| Formula | Space group | Theory | Remark | G0W0-BSE energy of the first direct exciton [eV] |
|---|---|---|---|---|
| Ge1 Sc2 Te4 | C2/m | G0W0 with the Wannier-Mott model (from r2SCAN) | with the binding by the Wannier-Mott model | 1.39 |